DFT results

DFT-r2SCAN gives Ca3La2Rh2 (C2/m) a unit-cell volume (14 atoms) of 425.9 Å³.

DFT-PBEsol gives IrNi5PtAg (I212121) a unit cell volume (32 atoms) of 392.7 Å³.

DFT-PBE gives Sn2GeSi (P3m1) a unit cell volume of 115.3 Å³, a number of atoms in the cell of 4 and a volume per atom of 28.82 Å³.

PET-MAD-S 1.6 (machine-learned potential) predicts that Hg3S3TeZn (R3m) has a unit-cell volume (hexagonal axes, 24 atoms) of 635.5 Å³.

DFT-r2SCAN predicts that Mg6NiO8 (Cmmm) has a cell volume (30 atoms) of 286.8 Å³.

r²SCAN+U+rVV10 gives Cs2KMnCl6 (I4/mmm) a unit cell volume (Z = 2) of 602.4 Å³.

DFT-PBEsol gives HgO6Pb2Te (Fm-3m) a unit cell volume (40 atoms) of 576.3 Å³.

SCAN+rVV10 predicts that tetragonal S2Si (I-42d) has a volume of the conventional unit cell of 259.2 Å³ and a number of formula units Z of 4.

DFT-PBE gives In2MnSr (P4/nmm) a conventional cell volume of 238.2 Å³, a number of atoms in the cell of 8 and a volume per atom of 29.77 Å³.

DFT-HSE06 predicts that AgLaSeTe (R-3m) has a volume of the unit cell (hexagonal axes, Z = 6) of 713.3 Å³.

DFT-r2SCAN gives LiSc3Pa3S8 (R-3m) a cell volume V (hexagonal axes, Z = 3) of 922.0 Å³.

vdW-DF predicts that Ba2LaNbO6 (R-3) has a conventional cell volume (hexagonal axes, 30 atoms) of 513.6 Å³.